monoclinic Br3ClTl4 [No. 13]
functional: r²SCAN+rVV10
calculated least direct gap: 2.33 eV
calculated band gap with spin-orbit coupling: 2.09 eV

orthorhombic In3AlF6 (indium aluminum fluoride) [No. 71]
functional: hybrid DFT (HSE06)
calculated least direct gap: 3.95 eV

orthorhombic ZrSnO4 (zirconium tin oxide) [No. 65]
functional: GW (G0W0 from r²SCAN)
calculated least direct gap: 4.36 eV
quasiparticle weight at valence top: 0.77
quasiparticle weight at conduction bottom: 0.83
calculated band gap with spin-orbit coupling: 4.37 eV
calculated least direct gap with spin-orbit coupling: 4.37 eV

cubic Gd3ScO6 (gadolinium scandium oxide) [No. 206]
functional: hybrid DFT (HSE06)
calculated least direct gap: 4.93 eV
density: 6.91 g/cm³
energy above competing phases: 44 meV/atom

monoclinic As2F7K [No. 14]
functional: hybrid DFT (HSE06)
calculated least direct gap: 6.43 eV
calculated band gap with spin-orbit coupling: 6.37 eV

orthorhombic Cd2ZnBeSe4 (cadmium zinc beryllium selenide) [No. 31]
functional: DFT (r2SCAN)
calculated least direct gap: 1.74 eV

rock salt BrLi [No. 225], on the r2SCAN structure
functional: B3LYP
calculated least direct gap: 6.66 eV
experimental value: band gap 7.9 eV

BiScO3 [R3c]
functional: hybrid DFT (HSE06)
calculated least direct gap: 4.36 eV

monoclinic CsPuCl5 (cesium plutonium chloride) [No. 15]
functional: r²SCAN+rVV10
calculated least direct gap: 0.96 eV
calculated band gap with spin-orbit coupling: 0.89 eV

monoclinic C12H12F6N2O4Si [No. 14]
functional: hybrid DFT (HSE06)
calculated least direct gap: 4.68 eV
calculated band gap with spin-orbit coupling: 4.56 eV

monoclinic ClLaO4Te [No. 12]
functional: hybrid DFT (HSE06)
calculated least direct gap: 3.74 eV
calculated band gap with spin-orbit coupling: 3.74 eV
calculated least direct gap with spin-orbit coupling: 3.74 eV

rhombohedral Sr3Th3NpN8 (strontium thorium neptunium nitride) [No. 166]
functional: hybrid DFT (HSE06)
calculated least direct gap: 2.42 eV